Simulation summary

| formula | space group | case | theory | result |
|---|---|---|---|---|
| 1T-tin disulfide | - | under +2.25% shear between [1-100] and [0001] | DFT (LDA) | E_strained − E_unstrained 0.376 meV atom⁻¹; shear stress σs 0.246 GPa |
| C4H8N10O6 | P-1 | - | r2SCAN+rVV10 | energy spacing of the two uppermost valence bands 0.03 eV |
| Ba2CaCuNi2F14 | Cc | - | r2SCAN+U | effective mass of electrons 23.00 m_e |
| LaFeGe3 | I4mm | - | DFT-r2SCAN | magnetization M 0.2 μB per atom |